Simulation summary

[HSE06 + spin-orbit coupling] lead selenide [Cmcm, no. 63]: σ/τ (undoped, 600 K) = 0.0021 ×10¹⁸ per Ω m s, σ/τ (undoped, 900 K) = 0.075 ×10¹⁸ per Ω m s
[r2SCAN+rVV10] Pd (111)–rutile-type SiO2 (110) interface (remark: this method failed a lab check: a work of adhesion's change between two substrates): separation work = 0.97 J m-2, interfacial work of adhesion (bounded above by 2γ of the metal) = 0.97 J m-2, equilibrium contact angle = 119 °
[r2SCAN+rVV10] GaRh7 [Fm-3m, no. 225], with the lattice vectors of Co7Ga (remark: doubtful): electronic density of states near the Fermi level (within about 0.2 eV) = 0.763 states/eV per atom
[r2SCAN+rVV10] a-SnGeSbSe (atomic ratio Sn:Ge:Sb:Se = 13:18:6:63) (remark: a learned potential made the glass): density = 4.74 g/cm3
[r2SCAN+U] ZnNiPtO4 [Imma]: K/μ = 2.92, longitudinal elastic wave velocity (vl) = 5.58 km/s, transverse sound velocity = 2.71 km/s, mean sound speed = 3.04 km/s, Debye temperature (ΘD) = 408 K, minimum lattice thermal conductivity = 1.2 W/mK
[r2SCAN+rVV10] Cs2SiSe4 [C2/m]: u_rms(Se) along a at 298 K = 0.141 Å, root-mean-square displacement of selenium atoms along b at 298 K = 0.162 Å, root mean square atomic displacement (Se, ∥ c, 298 K) = 0.145 Å
[r2SCAN+rVV10] Cl6KTaTl [P-31c, no. 163]: magnetization = 0.043 T
[r2SCAN+rVV10] Ir (111)–BaO (001) interface (remark: this method failed a lab check: a work of adhesion's change between two substrates): separation work = 1.09 J m-2, interfacial work of adhesion (bounded above by 2γ of the metal) = 1.09 J m-2, equilibrium contact angle = 129 °
[r2SCAN] Mg2SrZn2 [I4/mmm, no. 139]: V/N = 24 A^3/atom
[r2SCAN] CaGe2IrPd [I-4m2, no. 119]: ΔEf = -0.7 eV atom⁻¹
[r2SCAN+rVV10 with HSE06 band edges] B5Bi3O12 [Pnma, no. 62], beryllium substitutional on boron, Wyckoff 4c, x = 0.44, y = 0.25, z = 0.61, in the chemical potential limit that most favors the defect (remark: further charges may be stable): defect formation energy with EF halfway between the VBM and CBM = -0.06 eV
[r2SCAN] AlGaGe2Ta8 [P422, no. 89], biaxially strained by +2.4% in the (001) plane: ε⊥ (normal to the (001) plane) = -1.590 %